| crystal | space group | method | result |
|---|---|---|---|
| Fe3Ti2SiO10 | P1 | r²SCAN+U | volume of the conventional unit cell 385.0 Å³; number of atoms in the cell 32 |
| Ag₃Ga | P6₃/mmc | vdW-DF2 | conventional cell volume 162.5 Å³; number of formula units Z 2 |
| Zr3Ti3Ga2P | P-62m | HSE06 hybrid DFT | unit cell volume (Z = 1) 159.2 Å³; volume per atom 17.68 Å³ |
| Al₃N₂W | Imm2 | r2SCAN meta-GGA | conventional cell volume (Z = 2) 136.2 Å³; volume per atom 11.35 Å³ |
| Ge₃Ni₂Pd₄ | Amm2 | DFT-LDA | unit cell volume (Z = 2) 242.2 Å³; volume per atom 13.46 Å³ |
| AsNaTe₂ | Ccc2 | r²SCAN+rVV10 | unit cell volume 945.9 Å³; number of atoms in the cell 32 |
| GaLa₄MgZn₂ | R-3m | r2SCAN meta-GGA | conventional cell volume (hexagonal axes) 666.2 Å³; number of formula units Z 3; volume per atom 27.76 Å³ |
| GeHf₂ | I4/mcm | GGA-PBEsol | volume of the conventional unit cell (12 atoms) 225.4 Å³; volume per atom 18.78 Å³ |